r²SCAN+rVV10 gives Gd2ICl5 (Pm) a mean Bader charge (Gd) of 2.08 e, a mean Bader charge (I) of -0.57 e and a mean Bader charge (Cl) of -0.72 e. DFT-r2SCAN gives Ti6FeRh (I4/mmm) an electrons per atom (filled shells, Ti 3d) of 2.9, a band centre from the Fermi level (filled shells, Ti 3d) of -1.36 eV, an electrons per atom (filled shells, Fe 3d) of 6.9, a band centre from the Fermi level (filled shells, Fe 3d) of -1.77 eV, an electrons per atom (filled shells, Rh 4d) of 8.3 and a band centre from the Fermi level (filled shells, Rh 4d) of -3.59 eV. DFT-r2SCAN predicts that Ca2Sc4As3O2 (I4/mmm) has a resistivity times mean free path along worst axis of 262 ×10⁻¹⁶ Ω m². HSE06 + spin-orbit coupling predicts that Cs2PtC2 (P-3m1) has a undoped Seebeck coefficient (900 K) of 23 μV/K. DFT-r2SCAN predicts that BaAu2 (P6/mmm) has a density of states within about 0.2 eV of the Fermi level of 0.314 states/eV per atom. DFT-PBEsol predicts that Ca3InPd4 (Im-3m) has a bulk modulus of 79 GPa. PET-OMAD-S (machine-learned potential) gives the (100) surface of KP (P212121) (6.0 Å film) a surface energy of 0.37 J/m². DFT-r2SCAN gives AgZn2 (Cm) a unscreened plasma energy of free electrons of 8.45 eV, a least unscreened plasma energy over polarisations of 7.97 eV, a lowest plasmon of 9.77 eV, a plasmonic quality −ε1/ε2 at 633 nm of 0.44, a sunlight absorbed by an opaque piece of 21 % and a daylight through a 10 nm film of 19 %. r²SCAN shifted to the HSE06 gap predicts that Ca5Si2O8(CO3) (P21/c) has an onset of direct absorption at 1 per μm of 6.88 eV, a theoretical onset above band gap of 0.49 eV, an onset of direct absorption at 10 per μm of 7.72 eV, a direct absorption at 589 nm of 0.00 per μm and an efficiency of an ideal solar cell 0.5 μm thick by direct absorption of 0.0 %. Experiment gives LiLuF4 (I41/a) a band gap of 11.0 eV (scheelite). r²SCANh gives LiLuF4 (I41/a) a theoretical least direct gap of 9.57 eV. DFT-r2SCAN gives CePt4In (110) (F-43m) (a half layer of Pt termination above CePt2In) a tensile surface stress averaged over directions of 2.2 N/m. r²SCAN+rVV10 with HSE06 band edges gives cubic germanium telluride (110) on cubic boron arsenide (110) a valence offset (film less substrate) of 0.22 eV and a conduction offset (film less substrate) of -1.26 eV. DFT-r2SCAN predicts that Sc6RuIr5 (Cmmm) has a reflectance (450 nm) of 33 %, a reflectance (550 nm) of 52 %, a reflectance (633 nm) of 64 % and a reflectance (650 nm) of 66 %. HSE06 + spin-orbit coupling gives electron transport in stannite CCdTS a Seebeck coefficient at 300 K (doping 1e+18 per cm³) of -257 μV/K, a Seebeck coefficient at 300 K (doping 1e+19 per cm³) of -97 μV/K and a Seebeck coefficient at 300 K (doping 1e+20 per cm³) of -28 μV/K. DFT-r2SCAN gives Ta3B2P (P6_3/mmc) an electrons per atom (filled shells, Ta 5d) of 3.9, a band centre from the Fermi level (filled shells, Ta 5d) of -3.51 eV, an electrons per atom (filled shells, B 2p) of 2.6, a band centre from the Fermi level (filled shells, B 2p) of -3.31 eV, an electrons per atom (filled shells, P 3p) of 3.6 and a band centre from the Fermi level (filled shells, P 3p) of -4.23 eV. DFT-HSE06 predicts that BaYCuTe3 (Cmcm) has a theoretical least direct gap of 1.50 eV. DFT-r2SCAN predicts that a silicon substitutional on gallium paired with a fluorine interstitial in gallium(III) nitride (remark: F_i can rearrange into a lower defect) has a binding energy (positive if they attract) (Si_Ga(+1) + F_i(-1) → Si_Ga–F_i(0)) of 0.44 eV. DFT-r2SCAN predicts that Nb3V3Rh2 (R32) has a permittivity at 633 nm (ε1) of -10 and a permittivity at 633 nm (ε2) of 44. DFT-r2SCAN predicts that Li7SbSe2 (I4/mmm) has a volume of 17.9 Å³ per atom. DFT-r2SCAN predicts that Au8Zn (Immm) has a reflectance (450 nm) of 38 %, a reflectance (550 nm) of 71 %, a reflectance (633 nm) of 89 % and a reflectance (650 nm) of 89 %. DFT-r2SCAN gives ZnScN (Pbcm) a formation energy of -1.43 eV per atom. r²SCAN+rVV10 gives BaNi4Bi12 (Im-3) a formation energy of -0.14 eV per atom. r²SCAN+rVV10 gives silicon monoselenide (Cmc2_1) an elastic constant (C44) of 9.7 GPa, an elastic constant (C55) of 13.1 GPa and an elastic constant (C66) of 20.3 GPa. r²SCAN + spin-orbit coupling gives electron transport in Na2UF8 (I4/mmm) (remark: The electrons are so heavy that they may hop rather than move in bands, which the calculation assumes) a highest power factor over relaxation time (300 K) of 1.8 ×10¹⁰ W/(m K² s), a highest power factor over relaxation time (600 K) of 1.1 ×10¹⁰ W/(m K² s) and a highest power factor over relaxation time (900 K) of 0.80 ×10¹⁰ W/(m K² s).